First-principles data

Crystal; Symmetry; Case; Method; Remark; Result
Rb₃Cu₂CdCl₉; P-3m1, No. 164; -; DFT-HSE06; -; maximum magnitude of the atomic-sphere moment μ(Cu) 0.69 μB
TaMnRh2; I4/mmm; -; DFT-r2SCAN; -; density of states at the Fermi level 0.21 per eV per atom
Cu₄Zr₇S₁₆; R3m, No. 160; Zr on the Cu site, site 3a at 0 0 0.29; DD-RSH-CAM; further charges may be stable; "charge-state transition level (2+/3+) referenced to the VBM 1.25 eV; charge-state transition level (2+/3+) under the CBM 0.07 eV; charge-state transition level (+/2+) referenced to the VBM 1.29 eV; charge-state transition level (+/2+) under the CBM 0.03 eV; charge-state transition level (0/+) referenced to the VBM 1.32 eV; charge-state transition level (0/+) under the CBM 0.00 eV"
Y₂IrCu₂; C2/m, No. 12; -; DFT-r2SCAN; -; "spectral width of the indefinite-permittivity range 0.00 eV; mean imaginary part of the interband dielectric function from 800 to 2500 nm 36"
Pt2ZnAl3; Pmc21; -; DFT-r2SCAN; -; "ħω_p 5.21 eV; r.m.s. Fermi speed 9.71 ×10⁵ m/s; product of electrical resistivity ρ and carrier mean free path λ 18.3 ×10⁻¹⁶ Ω m²; lowest free-carrier plasma energy 4.13 eV; Drude plasma energy (maximum over directions) 6.84 eV; electrical resistivity times electron mean free path (ρ·λ) for transport along the best axis 11.3 ×10⁻¹⁶ Ω m²"
Y₈MnFe₄Sc₂GaO₂₄; I4₁, No. 80; -; DFT-r2SCAN; -; "crystal density 5.02 g/cc; formation energy ΔE_cp relative to the most competing phases 45 meV/atom; cohesive energy 6.44 eV/atom"
Tl₂PaF₇; C2/c, No. 15; -; r2SCAN shifted to the HSE06 gap; -; "RI at 589 nm (along c) 1.80; b-axis refractive index at 589 nm 1.85; index of refraction for 589 nm light polarized perpendicular to the bc-plane 1.85"
Ca₃Pd₃Au; Cmcm, No. 63; -; DFT-r2SCAN; -; density of states at the Fermi level 0.36 per eV per atom
CsPbRhCl₆; P312, No. 149; -; r2SCAN+SOC; -; "spin-splitting energy ΔE (VB) 91 meV; spin-splitting parameter α of the valence band 0.28 eV Å; spin splitting Δ_CB 2 meV"
FePdCl5; C2/c; -; r2SCAN+U+rVV10; -; "EFG V_zz (Fe) 8.18 ×10²¹ V/m²; η of the EFG at Fe 0.46"
RbY₅Se₈; C2/m, No. 12; -; r2SCAN+rVV10; -; "b-axis electron effective mass 0.28 mₑ; electron effective mass m_e* at 31° to [101] 1.3 mₑ; electron effective mass m_e* at 10° to [10−1] 2.4 mₑ"
Ti₄Ir₃Zn; Fmmm, No. 69; -; DFT-r2SCAN; -; "real part of the dielectric function at 633 nm 3.4; optical dielectric constant (imaginary part, 633 nm) 23"
VSSe; Cm; -; r2SCAN+D3(BJ); -; "a-axis lattice constant 12.51 Å; b 3.248 Å; cell parameter along the c axis 5.613 Å; crystal density 4.754 g/cc; mean nearest-neighbor separation 2.395 Å; β (conventional cell) 96.95 deg"
PdCoO₂(0001) [R-3m] on Ge₂Sb₂Te₅(0001) [P-3m1]; -; -; r2SCAN+rVV10; -; "shortest distance across the interface 2.48 Å; interface dipole potential 0.11 eV"
SrRu2O6; P-31m; (10-11) surface, ending in 2 O over Ru, from the bulk band edges; DFT-r2SCAN; -; conduction band minimum below the vacuum level 5.00 eV
Ag₂In₂SeS₃; C2, No. 5; electron self-trapping; r2SCAN+rVV10; no self-trapped carrier was found; self-trapping energy E_ST 0.00 eV
GaRuO4; P21/c; -; DFT-r2SCAN; -; "G-modulus 97.7 GPa; modulus of elasticity 256 GPa; Poisson ratio 0.31; crystal density 6.29 g/cc; B 222 GPa; universal elastic anisotropy (A_U) 2.5"
BaRh₂P₂; I4/mmm, No. 139; -; DFT-r2SCAN; -; "avg. on-site spring constant k of Ba 52 N/m; avg. on-site spring constant k of Rh 212 N/m; avg. on-site spring constant k of P 151 N/m"
Sr4VO6; I4/mmm; -; DFT-HSE06; -; "largest atomic magnetic moment 0.75 μB; μ_0M 0.07 T; energy advantage of parallel spin alignment over the best alternative arrangement 10 meV per magnetic atom"
Nb₂RuMo; Pmmm, No. 47; -; DFT-PBEsol; -; "speed of sound (shear waves, polycrystal) 3.066 km s⁻¹; elastic Debye temperature θ_D 407.8 K"
aluminium diboride; I4₁/amd, No. 141; -; G₀W₀@r2SCAN; -; "G0W0 electron lifetime at 2 eV 13.9 fs; G₀W₀ IMFP for 2 eV electrons 14.2 nm; G₀W₀ IMFP for 5 eV electrons 3.4 nm; G0W0 quasiparticle lifetime of holes 2 eV below the Fermi level 10.1 fs; G0W0 hole inelastic mean free path at 2 eV 9.9 nm"
C₆H₅I₂N; P2₁2₁2₁, No. 19; +2% biaxial strain in the (010) plane; HSE06+D3(BJ); -; theoretical electronic band gap 3.79 eV
NbAs₂(001) [C2/m] on AlGaN₂(110) [Pmc2₁] [wurtzite (10-10)], fit 3; -; -; r2SCAN+rVV10; this method failed a lab check: work of separation; separation work 2.15 J/m²
PtCu₂Au₈; C2/m, No. 12; -; DFT-r2SCAN; -; V/N 16.3 Å3/atom